First-principles data

- Pt5TlAs in P4/mmm, electrons: HSE06 + spin-orbit coupling Seebeck coefficient (1e+18 cm⁻³ doping, 300 K) -2 μV K⁻¹, Seebeck coefficient (1e+19 cm⁻³ doping, 300 K) -2 μV K⁻¹, Seebeck coefficient (1e+20 cm⁻³ doping, 300 K) -2 μV K⁻¹, Seebeck coefficient (1e+21 cm⁻³ doping, 300 K) -4 μV K⁻¹
- Ba<sub>5</sub>SrTe<sub>6</sub> in C2/m, #12, hole transport: r2SCAN + spin-orbit coupling Seebeck coefficient (1e+18 cm⁻³ doping, 300 K) 482 μV K⁻¹, Seebeck coefficient (1e+19 cm⁻³ doping, 300 K) 287 μV K⁻¹, Seebeck coefficient (1e+20 cm⁻³ doping, 300 K) 117 μV K⁻¹, Seebeck coefficient (1e+21 cm⁻³ doping, 300 K) 42 μV K⁻¹
- CuC<sub>4</sub>ONH<sub>7</sub>Cl in C2/m, #12, hole transport: r2SCAN + spin-orbit coupling (remark: The holes are so heavy that they may hop rather than move in bands, which the calculation assumes) Seebeck coefficient (1e+18 cm⁻³ doping, 300 K) 763 μV K⁻¹, Seebeck coefficient (1e+19 cm⁻³ doping, 300 K) 564 μV K⁻¹, Seebeck coefficient (1e+20 cm⁻³ doping, 300 K) 365 μV K⁻¹, Seebeck coefficient (1e+21 cm⁻³ doping, 300 K) 160 μV K⁻¹
- S<sub>2</sub>Y in C2/m, #12, hole transport: r2SCAN + spin-orbit coupling Seebeck coefficient (1e+18 cm⁻³ doping, 300 K) 620 μV K⁻¹, Seebeck coefficient (1e+19 cm⁻³ doping, 300 K) 422 μV K⁻¹, Seebeck coefficient (1e+20 cm⁻³ doping, 300 K) 230 μV K⁻¹, Seebeck coefficient (1e+21 cm⁻³ doping, 300 K) 84 μV K⁻¹
- Ba2ZnBiAs in P21/m, holes: r2SCAN + spin-orbit coupling (remark: The undoped crystal's own electrons and holes change the coefficient by 10 μV/K or more up to 10¹⁸ per cm³ at 600 K and up to 10¹⁹ at 900 K, and the second set's often at heavier doping and lower temperature too. Those values hang on the gap, and on giving electrons and holes the same relaxation time. r2SCAN usually makes a gap too narrow. HSE06 gives these bands a gap of 0.57 eV) Seebeck coefficient (1e+18 cm⁻³ doping, 300 K) 324 μV K⁻¹, Seebeck coefficient (1e+19 cm⁻³ doping, 300 K) 150 μV K⁻¹, Seebeck coefficient (1e+20 cm⁻³ doping, 300 K) 55 μV K⁻¹
- CaZr4(PO4)6 in R-3, holes: r2SCAN + spin-orbit coupling (remark: The holes are so heavy that they may hop rather than move in bands, which the calculation assumes) Seebeck coefficient (1e+18 cm⁻³ doping, 300 K) 660 μV K⁻¹, Seebeck coefficient (1e+19 cm⁻³ doping, 300 K) 462 μV K⁻¹, Seebeck coefficient (1e+20 cm⁻³ doping, 300 K) 265 μV K⁻¹, Seebeck coefficient (1e+21 cm⁻³ doping, 300 K) 87 μV K⁻¹
- plumboselite (O<sub>5</sub>Pb<sub>3</sub>Se), conduction electrons: HSE06 + spin-orbit coupling Seebeck coefficient (1e+18 cm⁻³ doping, 300 K) -429 μV K⁻¹, Seebeck coefficient (1e+19 cm⁻³ doping, 300 K) -241 μV K⁻¹, Seebeck coefficient (1e+20 cm⁻³ doping, 300 K) -123 μV K⁻¹, Seebeck coefficient (1e+21 cm⁻³ doping, 300 K) -66 μV K⁻¹
- HfZrS6 in Pm, electrons: r2SCAN + spin-orbit coupling Seebeck coefficient (1e+18 cm⁻³ doping, 300 K) -534 μV K⁻¹, Seebeck coefficient (1e+19 cm⁻³ doping, 300 K) -336 μV K⁻¹, Seebeck coefficient (1e+20 cm⁻³ doping, 300 K) -147 μV K⁻¹, Seebeck coefficient (1e+21 cm⁻³ doping, 300 K) -40 μV K⁻¹
- MgS<sub>3</sub>Zn<sub>2</sub> in Cmc2<sub>1</sub>, #36, conduction electrons: HSE06 + spin-orbit coupling Seebeck coefficient (1e+18 cm⁻³ doping, 300 K) -304 μV K⁻¹, Seebeck coefficient (1e+19 cm⁻³ doping, 300 K) -129 μV K⁻¹, Seebeck coefficient (1e+20 cm⁻³ doping, 300 K) -34 μV K⁻¹
- GaLa<sub>5</sub>Se<sub>8</sub> in I-4, #82, hole transport: HSE06 + spin-orbit coupling Seebeck coefficient (1e+18 cm⁻³ doping, 300 K) 536 μV K⁻¹, Seebeck coefficient (1e+19 cm⁻³ doping, 300 K) 340 μV K⁻¹, Seebeck coefficient (1e+20 cm⁻³ doping, 300 K) 163 μV K⁻¹, Seebeck coefficient (1e+21 cm⁻³ doping, 300 K) 33 μV K⁻¹
- BaGa2Se2S2 in Cccm, electrons: r2SCAN + spin-orbit coupling Seebeck coefficient (1e+18 cm⁻³ doping, 300 K) -383 μV K⁻¹, Seebeck coefficient (1e+19 cm⁻³ doping, 300 K) -195 μV K⁻¹, Seebeck coefficient (1e+20 cm⁻³ doping, 300 K) -61 μV K⁻¹
- cubic O<sub>2</sub>Zr in Fm-3m, #225, conduction electrons: r2SCAN + spin-orbit coupling Seebeck coefficient (1e+18 cm⁻³ doping, 300 K) -560 μV K⁻¹, Seebeck coefficient (1e+19 cm⁻³ doping, 300 K) -363 μV K⁻¹, Seebeck coefficient (1e+20 cm⁻³ doping, 300 K) -175 μV K⁻¹, Seebeck coefficient (1e+21 cm⁻³ doping, 300 K) -54 μV K⁻¹